Crystal & Symmetry & System & Method & Result \\
\hline
Sc$_{2}$AlVO$_{6}$ & No. 146 & - & r2SCAN+U & electron effective mass 12.00 m_e \\
Ru$_{2}$HfSi & No. 225 & (111) surface, terminated by a half-occupied layer of Ru over Hf, from the bulk band edges & HSE & surface electron affinity 2.54 eV \\